Calculated properties

PBEsol+DMFT at 600 K with a fixed double counting predicts that CrCoSi [Pnma] (double counting: fixed, bands: pbesol, kelvin: 600) has a magnetic ions' share of the states at the poorer edge of the gap by DMFT, taken as 0 if there is no gap or a wide band sets it of 0.00 %.
r2SCAN+DMFT at 600 K with a fixed double counting gives YV6S8 [R-3, no. 148] (double counting: fixed, bands: r2scan, kelvin: 600) a magnetic ions' share of the states at the poorer edge of the gap by DMFT, taken as 0 if there is no gap or a wide band sets it of 0.00 %.
PBEsol+DMFT at 600 K with a fixed double counting predicts that LaYCo2C2 [P4_2/mcm, no. 132] has a magnetic ions' share of the states at the poorer edge of the gap by DMFT, taken as 0 if there is no gap or a wide band sets it of 0.00 %.
PBEsol+DMFT at 600 K with a fixed double counting gives LuZrMnB6 [P6mm, no. 183] a magnetic ions' share of the states at the poorer edge of the gap by DMFT, taken as 0 if there is no gap or a wide band sets it of 0.00 % and a mean lasting moment of the Mn atoms by DMFT of 2.00 μB.
r2SCAN+DMFT at 600 K gives CrV2O7 [C2/c, no. 15] (double counting: following, bands: r2scan, kelvin: 600) a magnetic ions' share of the states at the poorer edge of the gap by DMFT, taken as 0 if there is no gap or a wide band sets it of 0.00 %.
PBEsol+DMFT at 600 K with a fixed double counting gives Ca4Y2Mn3Al9 [P-3m1, no. 164] a magnetic ions' share of the states at the poorer edge of the gap by DMFT, taken as 0 if there is no gap or a wide band sets it of 0.00 % and a mean lasting moment of the Mn atoms by DMFT of 3.28 μB.
r2SCAN+DMFT at 600 K with a fixed double counting predicts that Co7Al [Im-3m, no. 229] (double counting: fixed, bands: r2scan, kelvin: 600) has a magnetic ions' share of the states at the poorer edge of the gap by DMFT, taken as 0 if there is no gap or a wide band sets it of 0.00 % and a mean lasting moment of the Co atoms by DMFT of 0.83 μB.
r2SCAN+DMFT at 600 K with a fixed double counting predicts that PrCoB [P4/nmm] (remark: 4f levels left out) has a magnetic ions' share of the states at the poorer edge of the gap by DMFT, taken as 0 if there is no gap or a wide band sets it of 0.00 %.
PBEsol+DMFT at 600 K with a fixed double counting predicts that Ta8Mn7In5 [Pmmm, no. 47] (double counting: fixed, bands: pbesol, kelvin: 600) has a magnetic ions' share of the states at the poorer edge of the gap by DMFT, taken as 0 if there is no gap or a wide band sets it of 0.00 %.
PBEsol+DMFT at 600 K with a fixed double counting predicts that Nb2S [C2/m, no. 12] has a magnetic ions' share of the states at the poorer edge of the gap by DMFT, taken as 0 if there is no gap or a wide band sets it of 0.00 %.
PBEsol+DMFT at 600 K predicts that TiW3N4 [Pm-3m, no. 221] has a magnetic ions' share of the states at the poorer edge of the gap by DMFT, taken as 0 if there is no gap or a wide band sets it of 0.00 %.
r2SCAN+DMFT at 600 K with a fixed double counting gives Ba2Ru3O10 [C2/m] (double counting: fixed, bands: r2scan, kelvin: 600) a magnetic ions' share of the states at the poorer edge of the gap by DMFT, taken as 0 if there is no gap or a wide band sets it of 0.00 %.
r2SCAN+DMFT at 600 K with a fixed double counting gives Fe3Pt4Ag [P4/mmm] a magnetic ions' share of the states at the poorer edge of the gap by DMFT, taken as 0 if there is no gap or a wide band sets it of 0.00 %.
r2SCAN+DMFT at 600 K with U = 5.7 eV and a fixed double counting gives Hf3Cr3Si3H2 [Pmmn] (u: 5.7, double counting: fixed, bands: r2scan, kelvin: 600) a magnetic ions' share of the states at the poorer edge of the gap by DMFT, taken as 0 if there is no gap or a wide band sets it of 0.00 %.
PBEsol+DMFT at 600 K with U = 6.3 eV and a fixed double counting predicts that L10 CoPd (u: 6.3, double counting: fixed, kelvin: 600) has a magnetic ions' share of the states at the poorer edge of the gap by DMFT, taken as 0 if there is no gap or a wide band sets it of 0.00 %.
r2SCAN+DMFT at 600 K with a fixed double counting gives L12 TaCo3 [Pm-3m] (double counting: fixed, bands: r2scan, kelvin: 600) a magnetic ions' share of the states at the poorer edge of the gap by DMFT, taken as 0 if there is no gap or a wide band sets it of 0.00 %.